Compound; Space group; Method; Result
Mg3GaN3; P2/m; HSEsol; "cell volume V 166.6 Å³; number of formula units Z 2"
Hf4ZnCu; P4/mmm; LAK; "unit cell volume 118.9 Å³; number of formula units Z 1"
LaLuScAu3; I4/mmm; HISS; "cell volume V (Z = 4) 543.0 Å³; volume per atom 22.62 Å³"
Ba5SrLa2In8; I4/mmm; SevenNet-0 (machine-learned potential); unit cell volume (32 atoms) 1151 Å³
YSAt; P2_1/m; HSE06; "unit-cell volume 232.6 Å³; number of formula units Z 2"
tetragonal Mn2As; -; PBE; cell volume (Z = 2) 82.51 Å³
Ge3Si7; Cm; LDA; "unit cell volume 406.9 Å³; number of formula units Z 2"
hexagonal Dy2O3; -; r²SCAN; conventional cell volume (Z = 1) 67.83 Å³
cotunnite-type CaF2; -; PET-MAD-S 1.6 (machine-learned potential); "cell volume V 147.7 Å³; number of atoms in the cell 12"
Hf5ZrSe3; R3; MS-B86bl; "cell volume V (hexagonal axes) 565.2 Å³; number of formula units Z 3"
MoBO4; I-4; r²SCAN; unit cell volume (12 atoms) 169.5 Å³
G-phase Sc6Ni16Ge7; -; r²SCAN; "cell volume 1542 Å³; number of formula units Z 4; volume per atom 13.29 Å³"
stannite Cu2HgSnSe4; I-42m; PET-MAD-S 1.6+D3(BJ) (machine-learned potential); "unit cell volume 388.9 Å³; number of atoms in the cell 16"
D023-ZrGa3; I4/mmm; r²SCAN; conventional cell volume (16 atoms) 272.6 Å³
α-Ge; -; LDA; "conventional cell volume (8 atoms) 174.7 Å³; volume per atom 21.84 Å³"
HfZrO4; Pmmn; PBE; "volume of the unit cell 137.3 Å³; number of atoms in the cell 12"
CeNiC2; Amm2; r²SCAN; volume of the unit cell (Z = 2) 105.4 Å³
Cs4K2Rb2Se3S; Fmm2; PET-MAD-S 1.6+D3(BJ) (machine-learned potential); "volume of the conventional unit cell 2090 Å³; number of atoms in the cell 48"
ZrTe3; P2_1/m; rev-vdW-DF2; "volume of the conventional unit cell 232.8 Å³; number of atoms in the cell 8"
CuCd2GaTe4; I-4; r2SCAN+rVV10; "unit cell volume 488.0 Å³; number of atoms in the cell 16"
V6Cr2Mo3In; Immm; r²SCAN; cell volume V (Z = 2) 336.3 Å³
Tl2CdPbBr6; R3; BLYP; "volume of the unit cell (hexagonal axes) 1188 Å³; number of atoms in the cell 30; volume per atom 39.60 Å³"
CsCl-type ScPd; -; r²SCAN; "volume of the unit cell 35.85 Å³; number of formula units Z 1"
Nb2BeBP; P-6m2; r²SCAN; "conventional cell volume 124.1 Å³; number of atoms in the cell 10"